B24Fe56Ta20 metallic glass
functional: r²SCAN
remark: a learned potential made the glass
S_vib(300 K): 3.13 k_B per atom
energy of zero-point motion: 49.0 meV atom⁻¹

amorphous Co74P18Nb8
functional: r²SCAN
remark: a learned potential made the glass
S_vib(300 K): 3.38 k_B per atom
energy of zero-point motion: 40.1 meV atom⁻¹

a-La0.35Sc0.26Ti0.23Zr0.16O1.695
functional: r2SCAN+rVV10
remark: a learned potential made the glass
S_vib(300 K): 2.47 k_B per atom
energy of zero-point motion: 64.1 meV atom⁻¹

amorphous Sn29In28Zn25Ga18 oxide
functional: r2SCAN+rVV10
remark: a learned potential made the glass
S_vib(300 K): 2.55 k_B per atom
energy of zero-point motion: 64.3 meV atom⁻¹

a-Ga22Sn24Te54
functional: r2SCAN+rVV10
remark: a learned potential made the glass
S_vib(300 K): 5.72 k_B per atom
energy of zero-point motion: 19.2 meV atom⁻¹

a-Sb28Te72
functional: r2SCAN+rVV10
remark: a learned potential made the glass
S_vib(300 K): 6.16 k_B per atom
energy of zero-point motion: 16.3 meV atom⁻¹

amorphous Si34Nb33Ta28Pb5 oxide
functional: r2SCAN+rVV10
remark: a learned potential made the glass
S_vib(300 K): 2.26 k_B per atom
energy of zero-point motion: 81.1 meV atom⁻¹

amorphous Al56Zr26Hf18 oxide
functional: r2SCAN+rVV10
remark: a learned potential made the glass
S_vib(300 K): 1.94 k_B per atom
energy of zero-point motion: 79.9 meV atom⁻¹